Calculations on Zn3Cd2MgTe6 (Cm, monoclinic) with r2SCAN+D3(BJ)-ATM yield a reciprocal of the direction-averaged inverse hole effective mass of 0.272 mₑ.
With HLE16, we obtain for Hf3Sr2S8 (C2/m, monoclinic) a reciprocal of the direction-averaged inverse hole effective mass of 2.082 mₑ.
With r²SCAN, we obtain for Li2TiF6 (P42/mnm) (+2.4% biaxial strain in the (100) plane) a reciprocal of the direction-averaged inverse hole effective mass of 3.957 mₑ, a strain energy E_s of 2.911 meV atom⁻¹ and an avg. in-plane stress (+ = tension) of 2.313 GPa.
Calculations on AuKSe2O8 (P-1, triclinic) with r²SCAN (remark: doubtful) yield a reciprocal of the direction-averaged inverse hole effective mass of 4.403 mₑ.
With r2SCAN+D3(BJ), we obtain for PdSe2Br6 (P-1) (remark: doubtful) a reciprocal of the direction-averaged inverse hole effective mass of 1.199 mₑ.
Calculations on BiTaLi2O6 (R3, rhombohedral) with LDA (remark: doubtful) yield a reciprocal of the direction-averaged inverse hole effective mass of 2.003 mₑ.
Calculations on ordered In0.5Ga0.5Se0.25S0.75 (Pm, monoclinic) with r²SCAN yield a reciprocal of the direction-averaged inverse hole effective mass of 0.735 mₑ, a maximum phonon frequency at Γ (simulation cell) of 406.7 cm-1 and a mixing energy relative to InGaS2 and InGaSe2 in the P21/m structure of 7.176 meV atom⁻¹.
With GLLB-SC, we obtain for AlFeNaH6 (P312, trigonal) (-1.5% isotropic strain within the (0001) plane) (remark: doubtful) a reciprocal of the direction-averaged inverse hole effective mass of 7.172 mₑ.